Computed values

rutile RhO2, (110) facet, top layer O, then Rh2O2; r²SCAN; E_vac − EF: 6.54 eV
orthorhombic Mn3As [#63], (010) facet; r²SCAN; E_vac − EF: 4.16 eV
Li2LaNb2O7 [I4/mmm], (100) surface; r²SCAN; E_vac − EF: 2.12 eV
CrB-type HfAl, (041) facet; r²SCAN; E_vac − EF: 4.42 eV
orthorhombic Cu3Si [#59], (010) facet, top layer a half-occupied layer of CuSi, then 2 Cu; r²SCAN; E_vac − EF: 4.58 eV
anti-NiAs-type RhB, (10-10) facet, 8.7 Å film; r²SCAN+rVV10; E_vac − EF: 4.36 eV
NiAs-type ScTe, (10-11) facet, top layer Te, then Sc; r²SCAN+rVV10; E_vac − EF: 3.88 eV
cubic TaW7 [#229], (100) facet, top layer TaW3, then 4 W; r²SCAN; E_vac − EF: 4.02 eV
orthorhombic Al5Ge [#65], (010) facet; r²SCAN; E_vac − EF: 4.39 eV
orthorhombic La2Mg4CoCu [#38], (102) facet, top layer La, then Mg; r²SCAN; E_vac − EF: 2.98 eV
PrNi2P2 [I4/mmm], (001) surface, ending in half a plane of Pr over P; r²SCAN; E_vac − EF: 2.15 eV
V4CP2 [P-62m], (0001) surface, ending in V6C3P over V6P5; r²SCAN; E_vac − EF: 3.92 eV
tetragonal LaCu2Ge2 [#139], (103) facet, top layer Cu, then Ge; r²SCAN; E_vac − EF: 3.89 eV
trigonal InRu2O6 [#164], (0001) facet, top layer In, then 3 O; r²SCAN; E_vac − EF: 5.87 eV
trigonal SiTe [#164], (0001) facet; r²SCAN+rVV10; E_vac − EF: 4.57 eV
hexagonal Ag3Sn [#194], (0001) facet, 4.7 Å film; PBEsol; E_vac − EF: 4.42 eV
tetragonal Hf3TaRu4 [#123], (214) facet; r²SCAN; E_vac − EF: 3.63 eV
rhombohedral MnCo2Al4 [#166], (11-20) facet; r²SCAN; E_vac − EF: 4.67 eV
Ce5Nb2O12 [C2/m], (10-1) surface; r²SCAN; E_vac − EF: 2.53 eV
Y2Ir6B [Fm-3m], (331) surface; r²SCAN; E_vac − EF: 4.11 eV
tetragonal La5Cu5O13 [#83], (100) facet, top layer a half-occupied layer of La, then CuO; r²SCAN; E_vac − EF: 3.88 eV
tetragonal TaNb2B2 [#127], (100) facet; r²SCAN; E_vac − EF: 3.87 eV
orthorhombic Fe5Ga3 [#65], (010) facet, top layer Fe3Ga, then Ga; r²SCAN; E_vac − EF: 4.40 eV
cubic YNiSb [#216], (100) facet, top layer a half-occupied layer of Ni, then YSb; r²SCAN; E_vac − EF: 3.35 eV